Calculated properties

formula	space group	theory	remark	magnetic moment [μB per formula unit]
tetragonal YFeB	P4/nmm, #129	MS1	-	1.6
Cs2PdCl4	P4/mmm	r²SCAN+rVV10	-	0.00
hexagonal SmMgPt	P-62m, #189	r2SCAN meta-GGA	4f moments left out	0.00
HfCoNiGa	F-43m	DFT (PBEsol)	-	0.00
hexagonal YPt4Al	P63mc, #186	r2SCAN meta-GGA	-	0.00
hexagonal AcPtH2	P-6m2, #187	r2SCAN meta-GGA	-	0.00
rhombohedral Cu2YBiO6	R3, #146	r²SCAN+rVV10	doubtful	0.00
HgIF	Cmc21	r²SCAN+D4	-	0.00
rhombohedral MnInO3	R3, #146	r²SCAN+U	-	4.0
orthorhombic RbKLi2O2	Pcca, #54	r²SCAN+rVV10	-	0.00
orthorhombic Ni4P2O9	Pnma, #62	r2SCAN meta-GGA	another spin order may be lower	8.00
rhombohedral Fe6InSi	R-3m, #166	DFT (PBEsol)	another spin order may be lower	11.16
monoclinic Ni2GeSi	P21/m, #11	r²SCAN+rVV10	-	0.00
tetragonal Nb2MoAl	P42/mmc, #131	r2SCAN meta-GGA	-	0.00
tetragonal ScTiAs	P4/nmm, #129	r2SCAN meta-GGA	the magnetic order is undecided	0.00
monoclinic TlAlSiTe4	P2, #3	HSEsol	-	0.00
monoclinic Li3YI6	C2/m, #12	HSE06+D3	-	0.00
rhombohedral CoFe3Cr2(PO4)6	R3, #146	r²SCAN+U	-	1.00
HfTiN	P4/nmm	r2SCAN meta-GGA	-	0.00
rhombohedral Li2BeSbH	R3m, #160	HSE06 hybrid DFT	-	0.00
rhombohedral KTlLa2Se4	R-3m, #166	r²SCAN+rVV10	-	0.00
Dion–Jacobson layered perovskite CsCa2Nb3O10	P4/mmm, #123	r2SCAN meta-GGA	-	0.00
orthorhombic In4S3	Pnnm, #58	r²SCAN+rVV10	-	0.00
ScZrTiOs3	I4/mmm	r2SCAN meta-GGA	-	0.00
tetragonal KZn2Sb2	I4/mmm, #139	r²SCAN+rVV10	-	0.00
tetragonal TaMoCrC	P4mm, #99	r2SCAN meta-GGA	-	0.00
CsMgPuF6	Imma	r²SCAN+U	-	5.00
CuZrWO6	P42nm	DFT (PBE)	another spin order may be lower	1.00
rhombohedral ErMnO3	R3, #146	r²SCAN+U	4f moments left out	4.0
orthorhombic KFeF4	Pnma, #62	r²SCAN+U	-	0.00
orthorhombic Mg(N3)2	Ama2, #40	r2SCAN meta-GGA	-	0.00
tetragonal NH4InBr2	P-42m, #111	r²SCAN+rVV10	-	0.00